Computed values

* lithium erbium indium chloride (LiErIn$_2$Cl$_6$) (space group P2$_1$/c, no. 14): r²SCAN+rVV10 nearest-neighbour bond length d(Li–Cl) 2.54 angstrom, nearest-neighbour bond length d(Er–Cl) 2.59 angstrom, nearest-neighbour bond length d(In–Cl) 3.19 angstrom
* C$_4$H$_{14}$N$_2$O$_6$P$_2$Zn$_2$ (space group P2$_1$/c, no. 14): r²SCAN+rVV10 nearest-neighbour bond length d(N–H) 1.02 angstrom, nearest-neighbour bond length d(H–C) 1.09 angstrom, nearest-neighbour bond length d(H–P) 1.40 angstrom, nearest-neighbour bond length d(P–O) 1.52 angstrom, nearest-neighbour bond length d(Zn–O) 1.94 angstrom
* Mo-Rh-Pt compound MoRhPt (space group I4mm, no. 107): r2SCAN nearest-neighbour bond length d(Mo–Rh) 2.66 angstrom, closest Pt–Pt contact distance 2.74 angstrom
* Pd5PtSe12 (space group C2/m): r²SCAN+rVV10 nearest-neighbour bond length d(Pd–Se) 2.51 angstrom, nearest-neighbour bond length d(Pt–Se) 2.51 angstrom
* V-Ni-Pd compound VNiPd$_4$ (space group C2/m, no. 12): r2SCAN nearest-neighbour bond length d(Ni–Pd) 2.66 angstrom, nearest-neighbour bond length d(V–Pd) 2.67 angstrom
* BaLaCuSe$_2$S (space group Cmcm, no. 63): r²SCAN+rVV10 nearest-neighbour bond length d(Cu–Se) 2.46 angstrom, nearest-neighbour bond length d(Cu–S) 2.48 angstrom, nearest-neighbour bond length d(La–S) 2.84 angstrom, nearest-neighbour bond length d(Ba–S) 3.18 angstrom
* Ti-V-Ni compound TiV$_2$Ni (space group P4mm, no. 99): r2SCAN closest V–V contact distance 2.54 angstrom, nearest-neighbour bond length d(Ti–Ni) 2.59 angstrom, nearest-neighbour bond length d(V–Ni) 2.59 angstrom
* Tl2Y2US6 (space group C2/m, No. 12): r²SCAN+rVV10 nearest-neighbour bond length d(U–S) 2.70 angstrom, nearest-neighbour bond length d(Y–S) 2.73 angstrom, nearest-neighbour bond length d(Tl–S) 3.22 angstrom